DFT results

Crystal; Space group; Method; Remark; MLIP energy of adjacent coadsorbed H₂O fragments (MLIP-relaxed structures) [eV]
(210) orthorhombic FeNiSi surface; Pnma; PET-MAD, on structures that it relaxed and DFT didn't; on (210), O next to Fe and Si, H to Fe and Ni; -1.34